First-principles data

r2SCAN meta-GGA predicts that CrZr2NbN4 (I-4m2) (magnetic moments reversed on every other (101) plane) has a density of states within about 0.4 eV of the Fermi energy of 0.341 states/eV per atom and a maximum local spin moment of 3.012 Bohr magnetons.